Simulation summary

formula; space group; functional; result
Eu3TaO6; R-3; r²SCAN; "electrons per atom (filled shells, O 2p) 4.9; band centre from the Fermi level (filled shells, O 2p) -4.80 eV"
ordered Sn₀.₂Ge₀.₈Te₀.₈Se₀.₂; R3m; r²SCAN+rVV10; "electrons per atom (filled shells, Sn 5s) 1.8; band centre from the valence band top (filled shells, Sn 5s) -6.28 eV; electrons per atom (filled shells, Sn 5p) 1.9; electrons per atom (filled shells, Ge 4s) 1.9; band centre from the valence band top (filled shells, Ge 4s) -7.51 eV; electrons per atom (filled shells, Ge 4p) 2.2"
Br2 I1 K3; P3̄m1; r²SCAN+rVV10; "electrons per atom (filled shells, K 3p) 6.0; band centre from the valence band top (filled shells, K 3p) -12.24 eV; electrons per atom (filled shells, I 5p) 5.7; band centre from the valence band top (filled shells, I 5p) -0.58 eV; electrons per atom (filled shells, Br 4p) 5.8; band centre from the valence band top (filled shells, Br 4p) -1.28 eV"
Fe1 S2 Zr6; Pnnm; r²SCAN; "electrons per atom (filled shells, Zr 4d) 3.1; band centre from the Fermi level (filled shells, Zr 4d) -1.81 eV; electrons per atom (filled shells, Fe 3d) 6.7; band centre from the Fermi level (filled shells, Fe 3d) -2.26 eV; electrons per atom (filled shells, S 3p) 4.5; band centre from the Fermi level (filled shells, S 3p) -5.70 eV"
LaIr2SnSb; P4/nmm; r²SCAN; "electrons per atom (filled shells, La 5d) 2.1; band centre from the Fermi level (filled shells, La 5d) -2.66 eV; electrons per atom (filled shells, La 4f) 0.2; band centre from the Fermi level (filled shells, La 4f) -1.84 eV; electrons per atom (filled shells, Ir 5d) 8.2; band centre from the Fermi level (filled shells, Ir 5d) -2.87 eV"
Co1 In1 Sn4; C2/c; r²SCAN; "electrons per atom (filled shells, Sn 5s) 1.6; band centre from the Fermi level (filled shells, Sn 5s) -6.91 eV; electrons per atom (filled shells, Sn 5p) 2.4; band centre from the Fermi level (filled shells, Sn 5p) -3.41 eV"
Ac1 Li1 Pt2 Si2; P3̄m1; r²SCAN; "electrons per atom (filled shells, Si 3p) 2.9; band centre from the Fermi level (filled shells, Si 3p) -3.76 eV"
Cu1 Pt4 Sn3 Sr2; P4̄m2; r²SCAN; "electrons per atom (filled shells, Sn 5p) 3.0; band centre from the Fermi level (filled shells, Sn 5p) -3.38 eV"
B2 Se6 Sr1; Cmc2₁; r²SCAN+rVV10; "electrons per atom (filled shells, B 2p) 2.3; electrons per atom (filled shells, Se 4p) 4.3; band centre from the valence band top (filled shells, Se 4p) -2.76 eV"
In1 Pd9 Sn2; P4/mmm; r²SCAN; "electrons per atom (filled shells, Pd 4d) 9.4; band centre from the Fermi level (filled shells, Pd 4d) -2.56 eV; electrons per atom (filled shells, In 5s) 1.1; band centre from the Fermi level (filled shells, In 5s) -5.82 eV; electrons per atom (filled shells, In 5p) 1.9; band centre from the Fermi level (filled shells, In 5p) -3.57 eV"
La2Au3Sn; Pmm2; r²SCAN; "electrons per atom (filled shells, Sn 5s) 1.4; band centre from the Fermi level (filled shells, Sn 5s) -7.61 eV; electrons per atom (filled shells, Sn 5p) 2.9; band centre from the Fermi level (filled shells, Sn 5p) -2.54 eV"
tricalcium divanadate (Ca₃V₂O₈); C2/m; r²SCAN; "electrons per atom (filled shells, V 3d) 3.0; band centre from the valence band top (filled shells, V 3d) -2.96 eV; electrons per atom (filled shells, O 2p) 5.0; band centre from the valence band top (filled shells, O 2p) -1.86 eV"
Rb3TeF8; I-42m; r²SCAN; "electrons per atom (filled shells, F 2p) 5.6; band centre from the valence band top (filled shells, F 2p) -3.84 eV"
TiOsGe; Ima2; r²SCAN; "electrons per atom (filled shells, Ge 4p) 3.1; band centre from the Fermi level (filled shells, Ge 4p) -4.27 eV"
Fe1 Mn1 Ru1 Si1; F4̄3m; r²SCAN; "electrons per atom (filled shells, Mn 3d) 5.7; band centre from the Fermi level (filled shells, Mn 3d) -2.70 eV; electrons per atom (filled shells, Fe 3d) 7.0; band centre from the Fermi level (filled shells, Fe 3d) -1.87 eV; electrons per atom (filled shells, Ru 4d) 7.6; band centre from the Fermi level (filled shells, Ru 4d) -3.18 eV"
Sr3W2N6; I4/mmm; r²SCAN; "electrons per atom (filled shells, W 5d) 3.6; band centre from the Fermi level (filled shells, W 5d) -4.95 eV; electrons per atom (filled shells, N 2p) 4.3; band centre from the Fermi level (filled shells, N 2p) -3.56 eV"